crystal, space group, case, method, remark, result, experimental value
NaV2S2O, P4/mmm, -, r2SCAN, -, density of states within about 0.4 eV of the Fermi level 0.280 states/eV per atom; largest spin moment on one atom 1.681 μB, -
orthorhombic CsErZnTe3, "Cmcm, No. 63", -, r²SCAN and r²SCAN+rVV10, -, electronic permittivity 6.10; ionic permittivity 5.23; refractive index 2.47; birefringence 0.412; reflectance below the gap 0.179; electronic polarisability 31.6 Å³ per formula unit, -
orthorhombic TiMnB4, "Pbam, No. 55", -, r2SCAN, -, density 4.92 g/cm³; energy above competing phases 141 meV/atom; cohesive energy 6.03 eV/atom; states at Fermi level 0.27 per eV per atom, -
Al0.111In0.889As, "F-43m, No. 216", randomly substituted solid solution, HSE06, -, calculated band gap with spin-orbit coupling 0.57 eV; calculated gap bowing 0.33 eV, -
tetragonal magnesium boron nitride, "P4/mmm, No. 123", uniaxial strain ε = +0.5% along [001], r2SCAN, -, "energy relative to the unstrained cell 0.194 meV/atom; uniaxial stress, positive in tension 1.337 GPa", -
triclinic TaNbC, "P-1, No. 2", -, HSE06, -, volume 14 Å³ per atom, -
orthorhombic CuAsSe, "Pbcn, No. 60", -, r2SCAN, -, mean on site force constant (Cu) 76 N/m; mean on site force constant (As) 151 N/m; mean on site force constant (Se) 134 N/m, -
YNiAl4Ge2, R-3m, -, r2SCAN, -, electron phonon coupling lambda 0.18; three lowest branches share of lambda 13 %; superconducting temperature 0.00 K; superconducting temperature anisotropic 0.00 K; Sommerfeld coefficient with phonon enhancement 3.3 mJ/(K² mol of formula units); states of both spins at Fermi level 0.15 per eV per atom, -
tetragonal Sc2PdAl, "P4/mmm, No. 123", -, r2SCAN, -, "electrons per atom (filled shells, Sc 3d) 1.8; band centre from the Fermi level (filled shells, Sc 3d) -2.11 eV; electrons per atom (filled shells, Pd 4d) 9.3; band centre from the Fermi level (filled shells, Pd 4d) -3.72 eV; electrons per atom (filled shells, Al 3p) 2.5; band centre from the Fermi level (filled shells, Al 3p) -2.56 eV", -
Cu3TaSe3S, R3m, -, r2SCAN, -, "electrons per atom (filled shells, Cu 3d) 9.7; band centre from the valence band top (filled shells, Cu 3d) -2.17 eV; electrons per atom (filled shells, Ta 5d) 4.0; electrons per atom (filled shells, Se 4p) 4.6; band centre from the valence band top (filled shells, Se 4p) -3.27 eV; electrons per atom (filled shells, S 3p) 4.6", -
tetragonal manganese thiogallate, "I-42m, No. 121", -, r2SCAN, -, electron effective mass 0.36 electron masses, -
hexagonal C40 titanium disilicide, -, "biaxial ε∥ = +2%, (10-10) plane", HSE06, -, calculated band gap 0.0 eV, "unstrained TiSi2 (face-centred orthorhombic, Fddd): band gap = 0 eV (a metal, no gap)"
hexagonal delafossite YCuO2, -, "(11-20) facet, 7.0-Å-thick slab", r2SCAN, -, calculated band gap 2.3 eV, bulk YCuO2 (phase not stated): optical gap = 3.5 eV
cubic FeRh2In, "Fm-3m, No. 225", "copper on the rhodium site (Cu_{Rh}), substitution level 1/16", PBEsol+DMFT, -, largest lasting moment of a d shell in the paramagnet 3.028 μB; largest instantaneous moment of a d shell 3.142 μB, -
monoclinic MnTiV4O12, "C2, No. 5", -, r²SCAN+U, -, elastic constant (C11) 102 GPa; elastic constant (C12) 56.5 GPa; elastic constant (C13) 28.5 GPa; elastic constant (C22) 100 GPa; elastic constant (C23) 26.5 GPa; elastic constant (C33) 84.7 GPa, -
tetragonal Ni4Au2Si7, "P-4m2, No. 115", -, r2SCAN, -, formation energy -0.2 eV per atom, -
IrO2 on BP(001), -, -, r²SCAN with HSE06 band edges, this method failed a lab check: a barrier's change between two contacts on one III–V crystal; this method failed a lab check: a barrier's change between two nitrides or other such compounds on Si or Ge, electron barrier 0.07 eV; hole barrier 1.88 eV, -
triclinic Ag6Mo10O33, "P-1, No. 2", "carbon on the oxygen site (C_{O}), chemical potentials from equilibrium with the compound's decomposition products, position 2i, (x, y, z) = (0.19, 0.18, 0.52)", r²SCAN with HSE06 band edges, -, formation energy with Fermi level in mid gap 7.10 eV, -
Rb2AmTe3O12, R-3m, -, HSE06, -, calculated least direct gap 3.22 eV, -
orthorhombic titanium dioxide, "Pna2_1, No. 33", -, HSE06+BSE, -, binding energy of the lowest direct exciton 1.031 eV; energy of the lowest bright exciton 3.978 eV; refractive index at 589 nm with excitons 1.958, "TiO2 (anatase, I41/amd): refractive index = 2.5612 (at 589.3 nm); TiO2 (rutile, P42/mnm): exciton binding energy = 4 meV, or 0.004 eV"
monoclinic hafnium oxide, -, "bromine diffusing interstitially, q = +1", HSE06, -, migration barrier (within the (1 0 0) plane) 1.71 eV, -
tetragonal Cs2CuPdCl6, "I4/mmm, No. 139", -, r²SCAN+U+rVV10, -, magnetic moment 0.0 μB per atom, -
tetragonal Ca2MgBiN, "P4/mmm, No. 123", electrons as charge carriers, r²SCAN with spin–orbit coupling, "The undoped crystal's own electrons and holes change the coefficient by 10 μV/K or more up to 10¹⁹ per cm³ at 300 K, up to 10¹⁹ at 600 K and up to 10²⁰ at 900 K, and the second set's often at heavier doping and lower temperature too. Those values, of which some even have their sign reversed, hang on the overlap, and on giving electrons and holes the same relaxation time. r2SCAN can close a real gap. HSE06 gives these bands no gap", Seebeck coefficient at 300 K (doping 1e+18 per cm³) 20 μV/K; Seebeck coefficient at 300 K (doping 1e+19 per cm³) 5 μV/K; Seebeck coefficient at 300 K (doping 1e+20 per cm³) -34 μV/K, -
Fd-3m La2Zr2O7(110)/P-4m2 CdZnTe2(100) [zincblende (110)] stack, -, -, r²SCAN+rVV10 with HSE06 band edges, -, valence offset (film less substrate) -2.48 eV; conduction offset (film less substrate) 1.53 eV, -
rhombohedral tricalcium silicate, "R3m, No. 160", -, r2SCAN, -, distance to the next valence band 0.07 eV, -
orthorhombic CaLaPtCu, "Amm2, No. 38", -, r2SCAN, -, unscreened plasma energy of free electrons 3.71 eV; least unscreened plasma energy over polarisations 2.67 eV; lowest plasmon 11.15 eV; plasmonic quality −ε1/ε2 at 633 nm 0.14; sunlight absorbed by an opaque piece 43 %; daylight through a 10 nm film 38 %, -
C8H24Br3N4O4Pd, C2, -, r²SCAN+rVV10, -, absorption of a small sphere in water (400 to 700 nm) 2.5 μm²/μm³; absorption of a small sphere in water (700 to 1350 nm) 16 μm²/μm³, -
P6_3/mmc TiSe(10-10) contact on P2/c YTaO4(11-1), -, -, r²SCAN+rVV10 with HSE06 band edges, this method failed a lab check: a barrier's change between two metals on one substrate, electron barrier 0.923 eV; hole barrier 4.71 eV, -
monoclinic Ba2Al2Sb3, "C2/m, No. 12", -, r²SCAN+rVV10, -, states at the Fermi level 0.22 per eV per atom, -
Hf2Au3, P4/nmm, -, r2SCAN, -, calculated band gap 0.0 eV, -
triclinic CoSb(PO4)2, "P-1, No. 2", -, r²SCAN+U, -, electron density of states mass 1.8 m_e; effective density of conduction states at 300 K 6.2e+19 per cm³; distance to the next conduction band of its spin 0.35 eV; hole mass 25 m_e; hole density of states mass 11 m_e; effective density of valence states at 300 K 8.9e+20 per cm³, -
NbVGaC, P63mc, -, r2SCAN, -, states at the Fermi level per eV per atom of its element (Nb 4d) 0.60; states at the Fermi level per eV per atom of its element (V 3d) 1.35; states at the Fermi level per eV per atom of its element (Ga 4s) 0.003; states at the Fermi level per eV per atom of its element (Ga 4p) 0.15; states at the Fermi level per eV per atom of its element (C 2p) 0.055, -